Computed values

When the In_Si-Si_i associate in c-Si is calculated with DFT-HSE06 (remark: shallow levels aren't counted), the highest stable charge state is 1 e and the lowest stable charge state is 0 e.

When Be on Al's site next to Be on Al's site in zinc-blende AlAs [F-43m] is calculated with DFT-HSE06 (remark: shallow levels aren't counted), the highest stable charge state is 0 e and the lowest stable charge state is -2 e.

We ran DFT-HSE06 on the B_Si-V_O associate in Si2N2O [Cmc2_1, no. 36] (remark: shallow levels aren't counted) and found that its highest stable charge state is 1 e and its lowest stable charge state is -1 e.

When the Sn_Hf-Ti_Hf associate in monoclinic HfO2 is calculated with DFT-HSE06 (remark: shallow levels aren't counted), the highest stable charge state is 1 e and the lowest stable charge state is -3 e.

When the point defect V_Cu in cuprite Cu2O is calculated with DFT-HSE06 (remark: the host may rearrange around v_Cu(0); shallow levels aren't counted), the highest stable charge state is 0 e.

When the Al_Sc-N_O associate in cubic Sc2O3 [Ia-3, no. 206] is calculated with DFT-HSE06 (remark: Al_Sc–N_O(+5) can rearrange into a lower defect; the host may rearrange around Al_Sc–N_O(+5); shallow levels aren't counted), the highest stable charge state is 5 e.

We ran DFT-HSE06 on the C_S-Cl_S associate in 2H-MoS2 [P6_3/mmc, no. 194] (remark: shallow levels aren't counted) and found that its highest stable charge state is 1 e and its lowest stable charge state is -1 e.

We ran DFT-HSE06 on the La_Zr-N_O associate in ZrSiO4 [I4_1/amd, no. 141] (remark: La_Zr–N_O(+5) may not be converged; the host may rearrange around La_Zr–N_O(+5); shallow levels aren't counted) and found that its highest stable charge state is 5 e.